First-principles data

- Cd3WN4 in I-42m: r²SCAN cell volume V (Z = 2) 246.6 Å³
- KSiBO4 in #159: GGA-PBEsol cell volume V (Z = 2) 163.2 Å³
- chalcopyrite BeGeAs2: r²SCAN+rVV10 cell volume V (Z = 4) 314.1 Å³
- BeTe in #136: r²SCAN+rVV10 cell volume V 188.9 Å³, number of formula units Z 4, volume per atom 23.61 Å³
- CrPb in P213: GGA-PBEsol (remark: not the ground state) cell volume V 163.6 Å³, number of atoms in the cell 8
- VFeLi2O4 in #1: r²SCAN+U cell volume V 141.4 Å³, number of formula units Z 2
- Nb2TaCN2 in #156: GGA-PBEsol cell volume V (6 atoms) 65.02 Å³
- Cs4Au2PBi in #38: MACE-MPA-0 (machine-learned potential) cell volume V (16 atoms) 675.5 Å³, volume per atom 42.22 Å³
- Sn4CuPd3Ba2 in #115: r²SCAN cell volume V 243.1 Å³, number of atoms in the cell 10, volume per atom 24.31 Å³
- Nb2BaO6 in #162: r²SCAN cell volume V 140.6 Å³, number of atoms in the cell 9, volume per atom 15.62 Å³
- La3Pt3As4 in I-43d: MACE-MPA-0 (machine-learned potential) cell volume V (Z = 4) 918.1 Å³
- SnLiP in #186: r²SCAN+rVV10 cell volume V (6 atoms) 132.4 Å³, volume per atom 22.07 Å³
- LiSbTe2 in R-3m: r²SCAN+rVV10 cell volume V (hexagonal axes, 12 atoms) 338.4 Å³
- In2AuNi2 in #156: GGA-PBEsol cell volume V 82.66 Å³, number of formula units Z 1
- CuFr2Cl5 in #123: r²SCAN cell volume V (8 atoms) 275.9 Å³
- AgTeCl5F in I4mm: PET-MAD-S 1.6 (machine-learned potential) cell volume V (Z = 2) 483.1 Å³
- ordered Ge0.75Si0.25O2 in #65: MACE-MPA-0 (machine-learned potential) cell volume V (24 atoms) 222.6 Å³
- Zr7CeSr8O24 in #2: r²SCAN0 cell volume V 556.8 Å³, number of atoms in the cell 40, volume per atom 13.92 Å³
- LaS2 in #71: r²SCAN cell volume V 320.2 Å³, number of formula units Z 4
- SrCa4S5 in C2/m: r²SCAN cell volume V (20 atoms) 479.8 Å³
- MgAl4As4S in R3m: r²SCAN cell volume V (hexagonal axes, 30 atoms) 685.8 Å³, volume per atom 22.86 Å³
- cadmoselite (CdSe): SevenNet-l3i5 (machine-learned potential) cell volume V (Z = 2) 119.9 Å³
- Ga4In2PSb5 in P3m1: GGA-PBEsol cell volume V 349.0 Å³, number of formula units Z 1, volume per atom 29.09 Å³
- CrNb15 in #65: GFN1-xTB (tight binding) cell volume V (Z = 2) 588.3 Å³